Calculated properties

- monoclinic HfZnGa (No. 12): r²SCAN computed band gap in the presence of spin-orbit coupling 0.00 eV
- BaPd5Sb3 (Cmcm): r²SCAN computed band gap in the presence of spin-orbit coupling 0.00 eV
- hexagonal CeIr3 (No. 194): r²SCAN computed band gap in the presence of spin-orbit coupling 0.00 eV; vs lab value: CeIr3 (R-3m): band gap 0 eV (a metal, no gap)
- Cu2Cd0.75Mg0.25SiSe4 (No. 31), random solid solution: HSE computed band gap in the presence of spin-orbit coupling 1.67 eV, computed bowing parameter b of the energy gap 0.08 eV
- monoclinic Sc4Sb2AsP (No. 10): HSE computed band gap in the presence of spin-orbit coupling 0.00 eV
- monoclinic Pb4AsPCl2 (No. 10): HSE computed band gap in the presence of spin-orbit coupling 0.00 eV
- MgGexSi1−xAs2 (x = 0.125) (No. 122), random solid solution: HSE computed band gap in the presence of spin-orbit coupling 1.78 eV
- Y0.667In5.333WO12 (No. 148), random solid solution: HSE computed band gap in the presence of spin-orbit coupling 3.80 eV, computed bowing parameter b of the energy gap 0.41 eV, band gap bowing with SOC 0.20 eV